Computed values

Calculations on amorphous Mo50Si32Ta18 with r²SCAN (remark: a learned potential made the glass) yield a volumetric mass density of 9.65 g cm⁻³.

Calculations on Sc6Hf2CrC8 in P-31m, #162 with r²SCAN yield a crystal density of 5.87 g cm⁻³, an E_coh of 6.48 eV per atom and a density of states at the Fermi level of 0.249 per eV per atom.

Calculations on a-Ti-La-O (cation ratio Ti:La = 86:14) with r²SCAN+rVV10 (remark: a learned potential made the glass) yield a volumetric mass density of 4.37 g cm⁻³.

With r²SCAN, we obtain for Mn3FeAl4 in I4/mmm a crystal density of 5.00 g cm⁻³, an energy above the lowest-energy combination of other phases of 2 meV per atom, an E_coh of 3.90 eV per atom and a density of states at the Fermi level of 0.59 per eV per atom.

With r²SCAN+rVV10, we obtain for a-Te-Se-Ge (32 at.% Se and 30 at.% Ge, balance Te) (remark: a learned potential made the glass) a mass per unit volume of 4.880 g cm⁻³, an elastic modulus (E) of 18.458 GPa, an average number of nearest neighbors per atom of 2.613, an average bond length d_avg of 2.530 Å and a formation energy per atom (E_form) of -0.061 eV per atom.

Calculations on Bi2FeO6 in P-3, #147 with r²SCAN+U yield a crystal density of 8.02 g cm⁻³ and an energy above the lowest-energy combination of other phases of 71 meV per atom.

Calculations on ScInF6 in R-3, #148 with r²SCAN yield a crystal density of 3.72 g cm⁻³, an energy above the lowest-energy combination of other phases of 1 meV per atom and an E_coh of 4.99 eV per atom.

With r²SCAN, we obtain for NiZrN2 in P3m1, #156 a crystal density of 6.08 g cm⁻³, an E_coh of 5.86 eV per atom and a density of states at the Fermi level of 0.307 per eV per atom.

With r²SCAN, we obtain for Ca2Pt4AuSi3 in P-4m2 a crystal density of 10.4 g cm⁻³.

With r²SCAN, we obtain for LaY14Zr in P4/mmm a crystal density of 4.64 g cm⁻³.

Calculations on α-TiPd with r²SCAN yield a crystal density of 8.25 g cm⁻³.

With r²SCAN+rVV10, we obtain for mercury(II) phosphide in R-3m, #166 a crystal density of 8.25 g cm⁻³, an energy above the lowest-energy combination of other phases of 110 meV per atom and an E_coh of 1.75 eV per atom.

With r²SCAN, we obtain for ScMo2N3 in P63/mcm, #193 a crystal density of 7.51 g cm⁻³, an energy above the lowest-energy combination of other phases of 176 meV per atom, an E_coh of 5.86 eV per atom and a density of states at the Fermi level of 0.26 per eV per atom.

With r²SCAN+rVV10, we obtain for amorphous hafnium niobium oxide (Hf0.61Nb0.39O2.195) (remark: a learned potential made the glass) a volumetric mass density of 7.20 g cm⁻³.

Calculations on V7S12 in C2/m, #12 with r²SCAN yield a crystal density of 3.03 g cm⁻³, an energy above the lowest-energy combination of other phases of 38 meV per atom, an E_coh of 4.70 eV per atom and a density of states at the Fermi level of 0.21 per eV per atom.

With r²SCAN, we obtain for Ti3Cu2Au in P4mm, #99 a crystal density of 8.53 g cm⁻³.

With r²SCAN, we obtain for Ba2HfOsO6 in Fm-3m a crystal density of 8.95 g cm⁻³, an energy above the lowest-energy combination of other phases of 20 meV per atom, an E_coh of 6.37 eV per atom and a density of states at the Fermi level of 0.21 per eV per atom.

With r²SCAN, we obtain for Cu7Se4 in P-1, #2 a crystal density of 6.19 g cm⁻³, an energy above the lowest-energy combination of other phases of 25 meV per atom, an E_coh of 3.55 eV per atom and a density of states at the Fermi level of 0.30 per eV per atom.

With r²SCAN+rVV10, we obtain for amorphous Sb35Se33S32 (remark: a learned potential made the glass) a mass per unit volume of 4.539 g cm⁻³, an elastic modulus (E) of 18.8 GPa, an average bond length d_avg of 2.547 Å and a formation energy per atom (E_form) of -0.150 eV per atom.

Calculations on ScPtGe2As5 in P21/m, #11 with r²SCAN+rVV10 yield a crystal density of 6.27 g cm⁻³, an energy above the lowest-energy combination of other phases of 223 meV per atom, an E_coh of 4.11 eV per atom and a density of states at the Fermi level of 0.13 per eV per atom.

With optB86b-vdW, we obtain for Zn5Se4S in I-4, #82 a crystal density of 5.03 g cm⁻³ and an energy above the lowest-energy combination of other phases of 3 meV per atom.

With r²SCAN, we obtain for BaCu3SbO5 in P2/c, #13 (NSP calculation) a crystal density of 5.95 g cm⁻³ and an E_coh of 4.47 eV per atom.

With r²SCAN+rVV10, we obtain for Zr4NbMo12SbO48 in P31m, #157 a crystal density of 4.17 g cm⁻³, an energy above the lowest-energy combination of other phases of 46 meV per atom and an E_coh of 6.06 eV per atom.

With r²SCAN+rVV10, we obtain for SnGe3Te4 in Pm-3m a crystal density of 6.36 g cm⁻³, an energy above the lowest-energy combination of other phases of 61 meV per atom, an E_coh of 3.27 eV per atom and a density of states at the Fermi level of 0.03 per eV per atom.